Calculated properties

We ran r2SCAN+U on Fe$_{3}$MoO$_{6}$ (Ia-3) and found that its calculated density is 5.27 g cm⁻³.
When Mg$_{3}$Pt$_{2}$ZnSi$_{2}$ (P3m1) is calculated with PET-OMat-S (machine-learned potential), the V/N is 16.7 Å3/atom.
When C36 TiCo$_{2}$ (P6$_{3}$/mmc) is calculated with r2SCAN meta-GGA, the plasma frequency is 2.61 eV, the √⟨v_F²⟩ is 1.84 ×10⁵ m/s, the λ × ρ$_{0}$ is 16.0 ×10⁻¹⁶ Ω m², the lowest plasma frequency ω$_{p}$ is 2.33 eV, the maximum Drude plasma frequency is 2.73 eV and the best-axis ρλ is 14.9 ×10⁻¹⁶ Ω m².
We ran r2SCAN meta-GGA on FeB-type MnB and found that its plasma frequency is 2.73 eV, its √⟨v_F²⟩ is 3.54 ×10⁵ m/s, its λ × ρ$_{0}$ is 24.4 ×10⁻¹⁶ Ω m², its lowest plasma frequency ω$_{p}$ is 2.71 eV, its maximum Drude plasma frequency is 2.74 eV and its best-axis ρλ is 23.5 ×10⁻¹⁶ Ω m².
We ran Boltzmann equation in r2SCAN+rVV10, with Be's mass set to 14 on Be2Si2C3 (I-4m2) (temperature: 300, grain: 20, mass of: Be, mass: 14.0) and found that its average lattice thermal conductivity at 300 K for a grain size of 20 nm (BTE, r2SCAN, atomic mass of one element modified) is 15.26 W m⁻¹ K⁻¹.
When a fluorine-for-tellurium substitution in CaTe$_{2}$ (Pa-3) is calculated with DD-RSH-CAM, the transition level (+/-) above E$_{v}$ is 0.93 eV and the transition level (+/-) below E$_{c}$ is 2.04 eV.
We ran DFT (PBEsol) on MgZrIrGa (F-43m) and found that its hole eff. mass (directional harmonic avg.) is 0.538 m0, its VRH shear modulus G is 52.78 GPa, its Young's modulus (Voigt–Reuss–Hill average) is 141.9 GPa, its single-crystal elastic constant C11 is 177.7 GPa and its single-crystal elastic constant C12 is 138.4 GPa.
We ran r2SCAN meta-GGA on La$_{2}$IrPd$_{3}$Ge$_{4}$ (P4mm) and found that its average Bader volume of La is 21.3 Å^3, its average Bader volume of Ir is 23.0 Å^3, its average Bader volume of Pd is 20.0 Å^3 and its average Bader volume of Ge is 16.9 Å^3.
When Mg$_{2}$Pd$_{5}$InSi$_{2}$ (P4/mbm) is calculated with r2SCAN meta-GGA, the V/N is 16.2 Å3/atom.
We ran r2SCAN meta-GGA on a neutral vacant fluorine site in Fr$_{2}$TlInF$_{6}$ (Fm-3m) (F-rich chemical potentials) and found that its formation energy of the unrelaxed defect is 5.47 eV and its change in net magnetic moment is 1 μB.
We ran r2SCAN with HSE06 band edges on a lead-on-zirconium antisite in Pb$_{5}$ZrTi$_{4}$O$_{15}$ (Cmm2) and found that its PL FWHM (300 K, hole capture, initial charge -2) is 0.60 eV.
We ran r2SCAN meta-GGA on SrLaAgSi$_{3}$ (Fmmm) and found that its shear modulus G is 50.6 GPa, its Young's modulus of elasticity is 124 GPa, its ν is 0.22, its calculated density is 5.01 g cm⁻³, its bulk modulus of elasticity is 72.4 GPa and its A$_{U}$ is 0.17.
We ran r2SCAN+rVV10 on C$_{13}$H$_{17}$NO$_{4}$ (P-1) and found that its E$_{hull}$ is 157 meV/atom, its cohesive energy (E$_{coh}$) is 4.77 eV per atom and its calculated density is 1.37 g cm⁻³.
We ran r2SCAN meta-GGA on YCo$_{2}$SnC (Cmcm) and found that its resistivity × MFP, worst axis is 27.0 ×10⁻¹⁶ Ω m².
We ran r2SCAN meta-GGA on Pd$_{8}$SiAs$_{2}$ (C2/m) and found that its Fermi-level DOS projected onto Pd 4d orbitals (per eV per Pd atom) is 0.25, its Fermi-level DOS projected onto Si 3p orbitals (per eV per Si atom) is 0.33, its Fermi-level DOS projected onto As 4s orbitals (per eV per As atom) is 0.064 and its Fermi-level DOS projected onto As 4p orbitals (per eV per As atom) is 0.42.
When electrons in the conduction band of CoSbP (P2$_{1}$/c) is calculated with HSE06 + SOC, the Seebeck coefficient at 600 K and a carrier concentration of 1e+18 cm⁻³ is 86 uV/K, the Seebeck coefficient at 600 K and a carrier concentration of 1e+19 cm⁻³ is -232 uV/K, the Seebeck coefficient at 600 K and a carrier concentration of 1e+20 cm⁻³ is -249 uV/K and the Seebeck coefficient at 600 K and a carrier concentration of 1e+21 cm⁻³ is -130 uV/K.
When SnI$_{2}$O$_{6}$F$_{2}$ (P2$_{1}$) (for T = 300 K) is calculated with r2SCAN+rVV10, the median velocity of phonons carrying heat along the best-conducting direction is 1.8 km/s and the median phonon scattering time for heat-carrying modes in the direction of best heat conduction is 8.6 ps.
We ran r2SCAN+U on TiVMoO$_{6}$ (P4$_{2}$nm) and found that its E$_{hull}$ is 29 meV/atom and its calculated density is 5.02 g cm⁻³.
We ran r2SCAN meta-GGA on In$_{2}$Ga$_{4}$O$_{9}$ (P-3c1) (for T = 600 K) and found that its a-axis lattice thermal conductivity of a single 100 nm grain is 2.9 W m⁻¹ K⁻¹, its lattice thermal conductivity κ$_{L}$ of an individual 100 nm crystallite along the b axis is 2.9 W m⁻¹ K⁻¹ and its c-axis lattice thermal conductivity of a single 100 nm grain is 3.2 W m⁻¹ K⁻¹.
When Pb4MgSe4S (I4) is calculated with r2SCAN meta-GGA, the enthalpy of formation is -0.82 eV per atom.
When Ni3Sn5Sb (P2/m) is calculated with r2SCAN meta-GGA, the occupation n_3d per Ni atom is 8.9, the barycentre of the filled part of the Ni 3d band referenced to the Fermi energy is -2.15 eV, the occupation n_5s per Sn atom is 1.6, the barycentre of the filled part of the Sn 5s band referenced to the Fermi energy is -7.05 eV, the occupation n_5p per Sn atom is 2.5 and the barycentre of the filled part of the Sn 5p band referenced to the Fermi energy is -3.12 eV.
When Ta7Nb2Rh2 (P-1) is calculated with r2SCAN meta-GGA, the enthalpy of formation is -0.20 eV per atom.
We ran DFT (PBEsol) on β-TeO$_{3}$ (biaxial ε$_{∥}$ = +0.8%, (10-10) plane) and found that its lowest optical-branch frequency at the BZ center (negative for an imaginary mode) is 193.5 1/cm, its average ε$_{∞}$ is 5.415 and its static refractive index n(0) averaged over directions is 2.327.
When a fluorine-for-selenium substitution in Sc$_{2}$Se$_{2}$S (C2/m) is calculated with r2SCAN with HSE06 band edges, the donor level (+/0) above E$_{v}$ is 1.52 eV and the donor level (+/0) below E$_{c}$ is 0.01 eV.
We ran r2SCAN meta-GGA on OsP$_{4}$ (C222$_{1}$) and found that its κ$_{L}$ along a at 300 K (BTE, r2SCAN) is 30.49 W m⁻¹ K⁻¹, its lattice thermal conductivity along the b axis at 300 K (BTE, r2SCAN) is 25.70 W m⁻¹ K⁻¹, its κ$_{L}$,c(300 K) from DFT (r2SCAN) + phonon BTE is 23.27 W m⁻¹ K⁻¹, its phonon mean free path at 50% cumulative lattice thermal conductivity at 300 K (BTE, r2SCAN) is 147.8 nm, its average LTC at 300 K excluding isotope scattering, from r2SCAN Boltzmann transport calculations is 26.80 W m⁻¹ K⁻¹ and its four-phonon contribution to the total scattering rate of heat-carrying phonons at 300 K (BTE, r2SCAN) is 1.5 %.
When Ni2GeSi (P21/m) (at 600 K) is calculated with r2SCAN meta-GGA (remark: metallic, and in good metals electrons carry most of the heat; by r2SCAN, their part is 70 W/(m K) at 300 K; the lattice part leaves out scattering by electrons, so may be too high), the κ$_{lat}$ is 3.7 W m⁻¹ K⁻¹, the k$_{L}$ (no isotope scattering) is 3.7 W m⁻¹ K⁻¹, the lattice thermal conductivity κ$_{L}$ for 100 nm grains is 2.9 W m⁻¹ K⁻¹, the thermal diffusivity due to phonons is 1.1 mm²/s, the volumetric heat capacity at constant volume is 3.20 MJ/(m³ K) and the anharmonic linewidth/frequency (heat-capacity-weighted, %) is 2.8.
When Rb$_{2}$BaP$_{4}$O$_{12}$ (I-4) is calculated with r2SCAN meta-GGA, the E$_{hull}$ is 0.0 meV/atom, the cohesive energy (E$_{coh}$) is 5.28 eV per atom and the calculated density is 3.26 g cm⁻³.
We ran r2SCAN+rVV10 on the WSTe/GeBi$_{2}$Te$_{4}$ vdW heterojunction (remark: unreliable, as it has next to no gap) and found that its adhesion energy is 16.3 meV/Å^2, its d$_{interlayer}$ is 3.80 Å and its interface dipole Δ is -0.118 eV.
When Na on Ca's site next to interstitial F in CaF2 (Fm-3m) is calculated with PBE0 (remark: the host may rearrange around F_i(+1)), the E$_{bind}$ for Na$_\text{Ca}^{0}$ + F$_\text{i}^{+}$ -> (Na$_\text{Ca}$–F$_\text{i}$)$^{+}$ (positive = bound) is 0.52 eV.
When V4O5 (I4/m) is calculated with HSE06 hybrid DFT, the V/N is 10.0 Å3/atom.
When C54 RuAl$_{2}$ is calculated with r2SCAN meta-GGA, the V/N is 13.7 Å3/atom.
When FeCoSb4 (P2/m) is calculated with r2SCAN meta-GGA, the elastic constant C$_{44}$ is 51.0 GPa, the elastic constant C$_{55}$ is 107 GPa, the elastic constant C$_{66}$ is 90.7 GPa, the elastic constant C$_{15}$ is 1.5 GPa, the elastic constant C$_{25}$ is 3.8 GPa and the elastic constant C$_{35}$ is 4.8 GPa.